{"formula": "orthorhombic SrLaRh", "sg": "Cmcm", "xc": "BEEF-vdW", "unit-cell volume (Z = 4) [Å³]": 404.2}
{"formula": "ScIn2GaO6", "sg": "P-6m2", "xc": "SevenNet-l3i5 (machine-learned potential)", "unit cell volume (10 atoms) [Å³]": 126.3, "volume per atom [Å³]": 12.63}
{"formula": "C10H12P2O4", "sg": "P-1", "xc": "HSE06+D3(BJ)", "unit cell volume [Å³]": 296.8, "number of atoms in the cell": 28}
{"formula": "monoclinic BaP3", "sg": "C2/m", "xc": "DFT-PBEsol", "volume of the conventional unit cell (Z = 4) [Å³]": 380.7, "volume per atom [Å³]": 23.80}